Simulation summary

| formula | space group | method | result |
|---|---|---|---|
| triclinic C$_{8}$H$_{8}$N$_{2}$Na$_{2}$O$_{14}$U | P-1 | r2SCAN+U | unit cell volume 365.8 Å³; number of atoms in the cell 35 |
| hexagonal WReS$_{2}$Se$_{2}$ | P-6m2 | optB88-vdW | unit cell volume (Z = 1) 117.9 Å³ |
| tetragonal Fe$_{5}$Al$_{4}$Si | P4/mmm | PET-OMat-S (machine-learned potential) | unit cell volume (10 atoms) 115.7 Å³; volume per atom 11.57 Å³ |
| MgZnAl2GeTe3 | Pc | HSE06 | unit cell volume (Z = 2) 463.8 Å³; volume per atom 28.99 Å³ |
| orthorhombic W$_{3}$MoCo$_{2}$ | Fmm2 | r2SCAN | unit cell volume 334.0 Å³; number of atoms in the cell 24; volume per atom 13.92 Å³ |
| tetragonal Ag$_{4}$WO$_{4}$ | I4/mmm | PET-OMat-S+D3(BJ) (machine-learned potential) | unit cell volume 255.5 Å³; number of atoms in the cell 18 |
| tetragonal TiMo$_{3}$Co$_{8}$ | P-4m2 | EAM (force field) | unit cell volume (12 atoms) 156.7 Å³ |
| tetragonal Na$_{2}$GaAlO$_{4}$ | I-4 | HSE06 | unit cell volume 202.4 Å³; number of formula units Z 2 |
| alpha-RhBi$_{4}$ | - | r2SCAN+rVV10 | unit cell volume 3384 Å³; number of formula units Z 24; volume per atom 28.20 Å³ |
| La2SnSi | P21/m | r2SCAN | unit cell volume 233.1 Å³; number of formula units Z 2; volume per atom 29.14 Å³ |
| rutile MgF2 | P42/mnm | PET-MAD-S 1.6+D3(BJ) (machine-learned potential) | unit cell volume 64.16 Å³; number of atoms in the cell 6 |
| trigonal CuTcO$_{4}$ | P3$_{1}$21 | r2SCAN+U | unit cell volume (Z = 3) 297.9 Å³; volume per atom 16.55 Å³ |